Calculated properties

hexagonal PrCo4B in No. 191 by PBEsol -> minority-spin electron-phonon coupling constant λ 1.73, minority-spin transport electron-phonon coupling constant 1.69
Sr$_{2}$ZnF$_{6}$ in No. 139 by LDA (remark: doubtful) -> m$_{h}$* (harmonic average over directions) 4.629 mₑ
C$_{13}$H$_{8}$Cl$_{2}$N$_{6}$O$_{2}$ in No. 2 by r2SCAN+rVV10 -> m$_{e}$* 13.00 mₑ
LiB in No. 194 by r2SCAN -> bulk modulus 72 GPa [experimental value: bulk modulus = 48 GPa]
YCo$_{2}$Al$_{8}$ in No. 55 by r2SCAN -> 4d orbital population per Y atom (occupied states) 2.3, barycentre of the filled part of the Y 4d band referenced to the Fermi energy -2.91 eV, 3d orbital population per Co atom (occupied states) 8.1, barycentre of the filled part of the Co 3d band referenced to the Fermi energy -2.20 eV, 3p orbital population per Al atom (occupied states) 2.2, barycentre of the filled part of the Al 3p band referenced to the Fermi energy -4.11 eV
C$_{21}$H$_{14}$BrClN$_{2}$ in No. 2, V$_\text{H}$ center, Wyckoff site 2i, x = 0.3, y = 0.9, z = 0.09 by r2SCAN+rVV10 with HSE06 band edges (remark: further charges may be stable) -> no. of unpaired electrons for defect charge +1 0.00, no. of unpaired electrons for defect charge 0 1, no. of unpaired electrons for defect charge -1 0.00
V$_{2}$MnNiIr$_{2}$Al$_{2}$ in No. 115 by r2SCAN -> magnetisation μ$_{0M}$ 0.019 T, spin polarization P at the Fermi energy 12 %
Co$_{6}$Mg$_{3}$Al$_{2}$Si in No. 71, under an applied pressure of 1.5 GPa by HSEsol -> cell volume per atom 11.3 Å^3/atom
In$_{3}$AsS$_{3}$ in No. 8, valence-band holes by HSE06+SOC -> Seebeck coefficient (1e+18 cm⁻³ doping, 600 K) 640 uV/K, Seebeck coefficient (1e+19 cm⁻³ doping, 600 K) 442 uV/K, Seebeck coefficient (1e+20 cm⁻³ doping, 600 K) 244 uV/K, Seebeck coefficient (1e+21 cm⁻³ doping, 600 K) 57 uV/K
Nb$_{2}$B$_{3}$ in No. 63 by r2SCAN -> resistivity temperature coefficient α at 300 K 0.46 % per K, electrical resistivity at 77 K 0.83 μΩ cm, resistivity of a 8 nm nanowire along the most favorable of the three axes at 300 K 19 μΩ cm, current-weighted electron mean free path at 300 K 9.8 nm, Drude momentum relaxation time at 300 K 13 fs, electronic thermal conductivity from the Wiedemann–Franz law at 300 K 62 W/m-K
CeRhAs (101) surface in No. 62, top layer As, then Rh by r2SCAN -> m$_{loc}$ of the uppermost Ce sites 0.86 μB
Ba$_{2}$Ga in No. 140 by PET-MAD-S 1.6 (machine-learned potential) -> min. optical phonon freq. at Γ (imag. as negative) -60.31 cm-1